When tetragonal B4Os4Pa (P42/n) is calculated with GGA-PBEsol, the unit-cell volume is 222.8 Å³ and the number of formula units Z is 2.

We ran SevenNet-0 (machine-learned potential) on AgIn2Sn2 (I4mm) and found that its volume of the conventional unit cell (Z = 2) is 256.8 Å³.

When monoclinic Cl6I2K3Ta (C2/m) is calculated with r2SCAN+rVV10, the unit cell volume (Z = 2) is 816.0 Å³.

We ran HSE on 3C-GaP and found that its cell volume V is 163.4 Å³ and its number of atoms in the cell is 8.

When hexagonal AlBiHNa (P63mc) is calculated with r2SCAN+D3(BJ), the cell volume is 183.0 Å³ and the number of formula units Z is 2.

We ran r²SCAN on rhombohedral BaCaS2 (R-3m) and found that its conventional cell volume (hexagonal axes) is 668.9 Å³ and its number of formula units Z is 6.

We ran HSE on tetragonal ordered Sn0.5Si0.5O2 (I-4) and found that its volume of the conventional unit cell (12 atoms) is 221.3 Å³ and its volume per atom is 18.44 Å³.

When B1 BrLi is calculated with MACE-MPA-0 (machine-learned potential), the volume of the conventional unit cell is 168.9 Å³ and the number of atoms in the cell is 8.

When monoclinic ordered PdPt3Ge0.5Si3.5 (Pm) is calculated with GGA-PBEsol, the unit-cell volume (16 atoms) is 239.5 Å³.

When cubic Yb (Fm-3m) is calculated with r2SCAN+D3(BJ), the volume of the unit cell (4 atoms) is 150.7 Å³.

We ran optB86b-vdW on RuIn3 (P42/mnm) and found that its unit cell volume (Z = 4) is 360.3 Å³ and its volume per atom is 22.52 Å³.

When hexagonal Cu2La (P6/mmm) is calculated with GGA-PBEsol, the unit-cell volume (Z = 1) is 59.33 Å³ and the volume per atom is 19.78 Å³.

We ran GGA-PBEsol on trigonal AlLa2Pd6 (P-3m1) and found that its unit cell volume is 165.9 Å³ and its number of atoms in the cell is 9.

We ran HSE06+D3 on Ga2Se5 (I4/m) and found that its unit cell volume is 321.2 Å³, its number of atoms in the cell is 14 and its volume per atom is 22.94 Å³.

We ran PBE+D3 on cubic GeMg2 and found that its volume of the unit cell is 252.8 Å³, its number of formula units Z is 4 and its volume per atom is 21.07 Å³.

We ran r2SCAN+rVV10 on monoclinic I4RbY (C2/c) and found that its unit cell volume is 1326 Å³, its number of formula units Z is 4 and its volume per atom is 55.24 Å³.